Simulation summary

Au3SbS3 [R3c], at 600 K by DFT-r2SCAN → κL,a 0.45 W/mK, b-direction phonon thermal conductivity kph 0.45 W/mK, lattice thermal conductivity along [001] 0.64 W/mK
trigonal Te₆Zr₅ [P-3m1] by r2SCAN+rVV10 → DOS(EF) (with SOC) 0.49 per eV per atom